{"compound": "TiNbSi amorphous alloy (atomic ratio Ti:Nb:Si = 58:25:17)", "method": "DFT-r2SCAN", "remark": "a learned potential made the glass", "density (d) [g/cc]": 5.505, "average coordination number": 12.2, "bond length (mean) [Å]": 2.892, "E_form [eV atom⁻¹]": -0.193}
{"compound": "La2PdPt", "space_group": "Amm2, #38", "method": "DFT-r2SCAN", "theoretical density [g/cc]": 9.457, "average nearest-neighbor distance [Å]": 3.052, "lattice parameter a [Å]": 4.586, "length of lattice vector b [Å]": 3.988, "lattice parameter c [Å]": 11.12, "average distance from the Pt site to its 9 nearest neighbors [Å]": 3.095}